Computed values

When NaCaP (F-43m) is calculated with r2SCAN+rVV10, the rigidity modulus is 26 GPa and the Young's modulus is 65 GPa.
We ran r2SCAN meta-GGA on strontium indium tantalum oxide (Sr2InTaO6) (P21/c, No. 14) and found that its rigidity modulus is 80.1 GPa, its Young's modulus is 206 GPa, its Poisson ratio (ν) is 0.29, its density ρ is 7.01 g/cm3, its inverse volume compressibility is 161 GPa and its A^U is 0.03.
When vanadium iridium silicide (V6IrSi) (Pm-3, No. 200) is calculated with r2SCAN meta-GGA, the rigidity modulus is 113 GPa, the Young's modulus is 291 GPa, the Poisson ratio (ν) is 0.29, the density ρ is 8.31 g/cm3, the inverse volume compressibility is 230 GPa and the A^U is 0.08.
When the Zr-Ga-Al compound Zr2Ga2Al (Fdd2, No. 43) is calculated with r2SCAN meta-GGA, the rigidity modulus is 79.0 GPa, the Young's modulus is 195 GPa, the Poisson ratio (ν) is 0.23, the density ρ is 6.41 g/cm3, the inverse volume compressibility is 122 GPa and the A^U is 0.07.
When the Ca-Pd-In compound CaPd9In2 (P4/mmm, No. 123) is calculated with r2SCAN meta-GGA, the rigidity modulus is 37.7 GPa, the Young's modulus is 104 GPa, the Poisson ratio (ν) is 0.37, the density ρ is 10.4 g/cm3, the inverse volume compressibility is 138 GPa and the A^U is 2.3.
When PdCuZnAl (F-43m) is calculated with r2SCAN meta-GGA, the rigidity modulus is 42.5 GPa, the Young's modulus is 117 GPa, the Poisson ratio (ν) is 0.37, the density ρ is 8.10 g/cm3, the inverse volume compressibility is 151 GPa and the A^U is 6.3.
We ran r2SCAN meta-GGA on the Sc-Mg-Ag compound Sc4MgAg3 (Pmmm, No. 47) and found that its rigidity modulus is 33.6 GPa, its Young's modulus is 88.1 GPa, its Poisson ratio (ν) is 0.31, its density ρ is 5.32 g/cm3, its inverse volume compressibility is 76.9 GPa and its A^U is 1.3.
When the Nb-Co-Ir compound NbCo2Ir (Cmcm, No. 63) is calculated with r2SCAN meta-GGA, the rigidity modulus is 120 GPa, the Young's modulus is 303 GPa, the Poisson ratio (ν) is 0.27, the density ρ is 12.7 g/cm3, the inverse volume compressibility is 218 GPa and the A^U is 0.14.
We ran r2SCAN+rVV10 on Sr3Ga2As4 (C2/c) and found that its rigidity modulus is 29.1 GPa, its Young's modulus is 73.0 GPa, its Poisson ratio (ν) is 0.25, its density ρ is 4.86 g/cm3, its inverse volume compressibility is 49.1 GPa and its A^U is 0.48. In experiments on it, the density is 4.847 g/cm³ (single crystal, 200 K, calculated from X-ray cell).
When zirconium palladium germanide (ZrPd7Ge2) (I4/mmm, No. 139) is calculated with r2SCAN meta-GGA, the rigidity modulus is 59.8 GPa, the Young's modulus is 160 GPa, the Poisson ratio (ν) is 0.34, the density ρ is 10 g/cm3, the inverse volume compressibility is 166 GPa and the A^U is 0.28.
When calcium magnesium silicide (CaMg2Si2) (P4/mmm, No. 123) is calculated with r2SCAN meta-GGA, the rigidity modulus is 42 GPa and the Young's modulus is 102 GPa.
When V2(PO4)(P2O7) (P-1) is calculated with r2SCAN+U, the rigidity modulus is 50.6 GPa, the Young's modulus is 127 GPa, the Poisson ratio (ν) is 0.26, the density ρ is 3.12 g/cm3, the inverse volume compressibility is 83.8 GPa and the A^U is 0.71.